First-principles data

Task: estimate the PBEsol result for TiSi3O8 [P-4].
Answer: cell volume 208.8 Å³ and number of atoms in the cell 12

Task: estimate the r2SCAN+U+rVV10 result for Ni2CdO4 [I41/amd].
Answer: cell volume 304.1 Å³ and number of atoms in the cell 28

Q: What does LDA give for GaInS3 [P21/m]?
A: The cell volume is 222.6 Å³ and the number of formula units Z is 2.

Q: What does r²SCAN give for Pt8Zn2Sb [C2/m]?
A: The cell volume (Z = 2) is 341.7 Å³.